First-principles data

Calculations on the barium hafnium oxide Ba8Hf6O19 (space group P4/nmm, tetragonal) with DFT (r2SCAN) yield a conventional cell volume (66 atoms) of 1076 Å³ and a volume per atom of 16.31 Å³. Calculations on the copper gold phosphide Cu7AuP16 (space group P1, triclinic) with DFT (r2SCAN) yield a conventional cell volume of 391.4 Å³ and a number of atoms in the cell of 24.